Simulation summary

orthorhombic Fe$_5$Mn$_2$Si$_8$O$_{24}$ (Pnnm) by r2SCAN+U → magnetic moment at the Mn site -4.14 Bohr magnetons
triclinic V$_3$CuO$_8$ (P$\bar{1}$) by DFT (r2SCAN) → magnetic moment at the Cu site 0.61 Bohr magnetons
tetragonal AmCuOS (P4/nmm) by DFT (r2SCAN) → magnetic moment at the Cu site -0.03 Bohr magnetons, magnetic moment at the Am site 5.42 Bohr magnetons, magnetic moment at the O site -0.07 Bohr magnetons
monoclinic NpBa$_2$K$_3$O$_6$ (C2/m) by r2SCAN+U → magnetic moment at the Np site 1.88 Bohr magnetons
CaRhPd (Imma) by DFT (r2SCAN) → magnetic moment at the Rh site 0.22 Bohr magnetons
orthorhombic ZnBa$_2$Sb (Amm2) by r2SCAN+rVV10 → magnetic moment at the Zn site 0.09 Bohr magnetons
orthorhombic MoY$_3$O$_7$ (C222$_1$) by r2SCAN+U → magnetic moment at the Mo site 0.54 Bohr magnetons
hexagonal IrBa$_3$ (P6$_3$/mcm) by r2SCAN+rVV10 → magnetic moment at the Ir site 0.03 Bohr magnetons
orthorhombic VNiTaS$_4$ (Imma) by DFT (r2SCAN) → magnetic moment at the Ni site -0.61 Bohr magnetons, magnetic moment at the Ta site 0.13 Bohr magnetons, magnetic moment at the V site 1.90 Bohr magnetons
tetragonal Pt$_9$PdRh$_2$ (P4/mmm) by DFT (r2SCAN) → magnetic moment at the Rh site 1.08 Bohr magnetons, magnetic moment at the Pd site 0.35 Bohr magnetons
hexagonal Ag$_3$F$_4$ (P6$_3$/m) by DFT (r2SCAN) → magnetic moment at the Ag site 0.22 Bohr magnetons
monoclinic AmKGeS$_4$ (P2$_1$) by r2SCAN+rVV10 → magnetic moment at the Am site 5.88 Bohr magnetons
rhombohedral SrEu$_2$P$_2$O$_8$ (R$\bar{3}$m) by DFT (r2SCAN) → magnetic moment at the Eu site 6.75 Bohr magnetons
TaRuPt2 (I4/mmm) by DFT (r2SCAN) → magnetic moment at the Ta site -0.09 Bohr magnetons, magnetic moment at the Ru site 0.87 Bohr magnetons, magnetic moment at the Pt site 0.21 Bohr magnetons
FeCrGeSe4 (P4122) by DFT (r2SCAN) → magnetic moment at the Fe site 3.20 Bohr magnetons, magnetic moment at the Cr site 2.88 Bohr magnetons, magnetic moment at the Ge site -0.06 Bohr magnetons
orthorhombic In$_4$YLa (Imm2) by DFT (r2SCAN) → magnetic moment at the La site 0.10 Bohr magnetons, magnetic moment at the Y site 0.13 Bohr magnetons
monoclinic Ru$_2$AgBaO$_8$ (C2/m) by DFT (r2SCAN) → magnetic moment at the Ru site 0.60 Bohr magnetons
monoclinic PtPd$_5$ (C2/m) by DFT (r2SCAN) → magnetic moment at the Pt site 0.50 Bohr magnetons
tetragonal Cu$_3$CoY$_4$ (P4/mmm) by DFT (r2SCAN) → magnetic moment at the Co site 1.50 Bohr magnetons
cubic AuFe$_4$Nb (F$\bar{4}$3m) by DFT (r2SCAN) → magnetic moment at the Nb site -1.09 Bohr magnetons, magnetic moment at the Fe site 2.61 Bohr magnetons
Cu2V6O15 (P-1) by r2SCAN+U → magnetic moment at the Cu site -0.09 Bohr magnetons
cubic niobium-tin by DFT (r2SCAN) → magnetic moment at the Nb site 0.10 Bohr magnetons
tetragonal Pt$_9$Co$_2$Fe (P4/mmm) by DFT (r2SCAN) → magnetic moment at the Fe site 3.56 Bohr magnetons, magnetic moment at the Co site 2.29 Bohr magnetons
C14H28CoN2O12 (P-1) by r2SCAN+U+rVV10 → magnetic moment at the Co site 2.65 Bohr magnetons